MgGeN2 (I-42d), (110) surface, 5.0 Å film
functional: rev-vdW-DF2
remark: doubtful: it includes the strain energy of another functional's geometry
surface energy: 1.97 J/m²

γ-elemental boron
functional: r2SCAN with spin–orbit coupling
undoped Seebeck coefficient with scattering by density of states (900 K): -301 μV/K

Cs2Li2HfS4 (C2/m)
functional: r²SCAN
mean Bader charge (Cs): 0.79 e
mean Bader charge (Li): 0.87 e
mean Bader charge (Hf): 2.29 e
mean Bader charge (S): -1.40 e

Fr2GeZn (Cmcm)
functional: r²SCAN
electron mass (along b): 0.15 m_e
electron mass (along c): 0.16 m_e
electron mass (along a): 0.16 m_e

Sc2ZrRh3 (P4/mmm)
functional: r²SCAN
interband ε2 (0.5 eV): 76
interband ε2 (0.75 eV): 34
interband ε2 (1 eV): 21
interband ε2 (1.25 eV): 19
interband ε2 (1.5 eV): 16
interband ε2 (2 eV): 11

AuEuP (P6_3/mmc)
functional: r²SCAN
magnetisation: 1.24 T
spin polarisation at Fermi level: 88 %

C24H22CuN4O10S2 (P-1)
functional: HSE
theoretical band gap: 3.32 eV

AlBa2Zn2 (C2/m)
functional: r²SCAN
electrons per atom (filled shells, Ba 5p): 6.0
band centre from the Fermi level (filled shells, Ba 5p): -14.13 eV
electrons per atom (filled shells, Zn 3d): 10
band centre from the Fermi level (filled shells, Zn 3d): -7.22 eV
electrons per atom (filled shells, Al 3p): 3.4
band centre from the Fermi level (filled shells, Al 3p): -1.72 eV

Ir5Ni (Cmmm)
functional: r²SCAN
states at Fermi level with spin-orbit coupling: 1.01 per eV per atom
cohesive energy with spin-orbit coupling: 6.05 eV/atom

Mn3FeN (Pm-3m)
functional: r²SCAN
field gradient Vzz (N): 0.23 ×10²¹ V/m²
field gradient's asymmetry (N): 0.00
quadrupole coupling size (N): 0.112 MHz
highest NQR line (N): 0.084 MHz

AlMo3N5 (P2/c)
functional: r²SCAN
volume: 10.2 Å³ per atom

C2H3KN10O3 (P21/c)
functional: r2SCAN+rVV10
distance to the next valence band: 0.00 eV